Task: estimate the r²SCAN result for HfTiGe2O8 in I-4 (at 4 GPa) (remark: without LO-TO splitting).
Answer: highest phonon wavenumber at q = 0 (without LO–TO splitting) 822 cm^-1

Task: estimate the r²SCAN result for TiMoGe in Pnma, #62 (at 2.5 GPa).
Answer: d_max from Ti to its first coordination shell 3.039 Å and volume change -1.320 %

Q: What does r²SCAN with HSE06 band edges give for largely disordered Al3Zn on amorphous ZrO2 with 7 O/nm² between them (remark: a learned potential made the glass; doubtful)?
A: The Schottky barrier to the valence band is 4.353 eV.

Q: What does r²SCAN give for CaTi2Ir3 in P4/mmm, #123?
A: The compression modulus is 154 GPa.

Task: estimate the r²SCAN+rVV10 result for RbPuGeTe3 in P2_1/m, #11.
Answer: enthalpy of formation -1.0 eV/atom

Q: What does HSEsol give for the (100) surface plane of RbCuO2 in C2/c, #15 (film thickness 15.9 Å)?
A: The surface IP is 6.2 eV.

Q: What does r²SCAN+rVV10 give for zinc-blende GaBi in F-43m?
A: The abs. cross section per particle volume (small sphere in water, 400–700 nm) is 10 μm²/μm³ and the abs. cross section per particle volume (small sphere in water, 700–1350 nm) is 4.4 μm²/μm³.

Q: What does r²SCAN+U+rVV10 give for Mn(AsF6)2 (manganese(II) hexafluoroarsenate) in P-1, #2?
A: The energy of exfoliation is 14.8 meV/Å², the exfoliation energy per atom is 23 meV per atom, the monolayer ionization energy is 9.46 eV, the electron affinity of an isolated layer is 5.09 eV and the monolayer thickness excluding van der Waals radii is 6.96 Å.

Task: estimate the r²SCAN result for MoCr4Ir in F-43m, #216.
Answer: total magnetic moment per atom 0.0 Bohr magnetons per atom

Task: estimate the r²SCAN and r²SCAN+rVV10 result for Ge2O3(SO4) in Pmn2_1, #31 (remark: signs depend on the cell's orientation).
Answer: electronic EO coefficient r33^el 0.41 pm/V, electronic EO coefficient r23^el -0.73 pm/V, electronic EO coefficient r51^el 0.34 pm/V, electronic EO coefficient r42^el -0.68 pm/V and electronic EO coefficient r13^el 0.33 pm/V

Q: What does r²SCAN give for Cr2Ga in I4/mmm, #139?
A: The volume scaling exponent of the magnetic moment is 1.62 and the modulus of hydrostatic compression is 99.8 GPa.

Q: What does r²SCAN give for Ba3Pd4Sn2 in C2/m, #12?
A: The abs. cross section per particle volume (small sphere in water, 400–700 nm) is 26 μm²/μm³ and the abs. cross section per particle volume (small sphere in water, 700–1350 nm) is 6.7 μm²/μm³.

Task: estimate the PBEsol+SOC result for Cu2CoAl3 in P4/mmm, #123.
Answer: electronic density of states near the Fermi level (within about 0.2 eV) 0.361 states/eV per atom, maximum atom-resolved spin moment 0.416 μ_B and largest single-atom μ_orb (magnitude) 0.019 μ_B

Task: estimate the r²SCAN result for LaMg4Pt2 in P4_2/mnm, #136.
Answer: intraband plasma frequency 4.21 eV, RMS Fermi velocity 5.43 ×10⁵ m/s, ρλ 16.0 ×10⁻¹⁶ Ω m², min. plasma freq. 3.91 eV, ħω_p (max) 4.76 eV and product of resistivity and electron mean free path along the most favourable axis 12.4 ×10⁻¹⁶ Ω m²

Task: estimate the LDA (VWN) result for Sn(Mg) (next to 4 Mg and 4 Zr) in Mg2ZrRh in F-43m, #216 (1-in-16 replacement).
Answer: electronic density of states near the Fermi level (within about 0.4 eV) 0.764 states/eV per atom

Task: estimate the r²SCAN result for La2Pd3Ga4Ge in P-4m2, #115.
Answer: La 5d projected DOS at the Fermi level (states/eV per La atom) 0.88, La 4f projected DOS at the Fermi level (states/eV per La atom) 0.092, Pd 4d projected DOS at the Fermi level (states/eV per Pd atom) 0.22, Ga 4s projected DOS at the Fermi level (states/eV per Ga atom) 0.060, Ga 4p projected DOS at the Fermi level (states/eV per Ga atom) 0.51 and Ge 4s projected DOS at the Fermi level (states/eV per Ge atom) 0.054

Q: What does r²SCAN+rVV10 give for CsUOSe2 in P21/m?
A: The E_above_hull is 64 meV per atom, the crystal binding energy relative to isolated atoms is 5.04 eV/atom, the crystallographic density D_x is 5.80 g/cm³ and the formation energy per atom including spin-orbit coupling is -2.052 eV/atom.

Q: What does r²SCAN give for CuAgZnAl in P4mm, #99?
A: The shear modulus is 31.8 GPa, the Young's modulus (Y) is 87.3 GPa, the Poisson coefficient is 0.37, the crystallographic density D_x is 7.70 g/cm³, the modulus of hydrostatic compression is 111 GPa and the A^U is 25.

Q: What does r²SCAN+rVV10 give for CaYb(CN2)I2 in Cm, #8?
A: The calculated lowest direct bandgap is 1.05 eV and the calculated band-gap energy (incl. SOC) is 0.57 eV.

Q: What does r²SCAN give for the (01-15) surface plane of Er3Mn2Co7 in R-3m, #166?
A: The WF is 3.5 eV.

Q: What does r²SCAN + spin-orbit coupling give for CoIn4 in Im-3m, #229?
A: The spin contribution to the magnetization is 0.16 T.

Task: estimate the r²SCAN result for LaPtSbO6 in P312, #149 (600 K).
Answer: median mean free path of heat carriers 16 nm, median speed of heat-carrying phonons 2.6 km/s and median lifetime of heat-carrying phonons 6.5 ps

Q: What does r²SCAN give for CsTaF6 (cesium hexafluorotantalate(V)) in R-3, #148?
A: The self-trapping energy E_ST of a hole is 2.06 eV and the depth of the in-gap state of the self-trapped hole is 4.84 eV.

Task: estimate the r²SCAN result for LaPd2Cu in Pnma.
Answer: unsigned quadrupole coupling constant (QCC) of Pd 153 MHz, maximum palladium nuclear quadrupole resonance (NQR) frequency 40.6 MHz, electric field gradient (EFG) V_zz at copper nuclei 7.11 ×10²¹ V/m², η_Q(Cu) 0.41, unsigned quadrupole coupling constant (QCC) of Cu 37.8 MHz and maximum copper nuclear quadrupole resonance (NQR) frequency 19.4 MHz

Q: What does GGA-PBEsol give for LiTa4C4 in I4/m, #87?
A: The crystallographic density D_x is 11.90 g/cm³, the ΔE vs. competing phases is 66 meV per atom and the DOS(E_F) is 0.31 per eV per atom.

Task: estimate the r²SCAN+rVV10 result for KAsSe2 in Cc, #9.
Answer: enthalpy of formation -0.7 eV/atom

Task: estimate the GGA-PBEsol result for BaHfAs2O8 in C2/m, #12.
Answer: enthalpy of formation -2.3 eV/atom

Task: estimate the GGA-PBEsol result for VSnO4 in Pmn2_1, #31.
Answer: lowest zone-centre optic mode frequency (negative when imaginary) 47.27 cm^-1

Task: estimate the r²SCAN result for NpF3 (neptunium trifluoride) in P6_3/mmc, #194.
Answer: total magnetic moment per atom 1.0 Bohr magnetons per atom

Q: What does BEEF-vdW give for ordered AlSe0.5S0.5 in P3m1, #156 (cell parameters taken from Ga2SeS) (remark: without LO-TO splitting)?
A: The highest phonon wavenumber at q = 0 (without LO–TO splitting) is 458 cm^-1.

Task: estimate the r²SCAN+rVV10 with HSE06 band edges result for Cm AlGa3N4(010) [wurtzite (11-20)] on P-4m2 Ga2AsP(100) [zincblende (110)].
Answer: valence band discontinuity ΔE_v (positive if higher in the film) -1.70 eV and conduction band discontinuity ΔE_c (positive if higher in the film) 0.27 eV

Task: estimate the r²SCAN result for Y4MgRh5 in P4/mmm (remark: metallic, and in good metals electrons carry most of the heat).
Answer: ratio of bulk to shear moduli (K/G) 2.56, speed of sound (longitudinal) 4.77 km/s, transverse sound velocity 2.42 km/s, mean acoustic wave velocity 2.71 km/s, Debye characteristic temperature 303 K and minimum lattice thermal conductivity 0.75 W/mK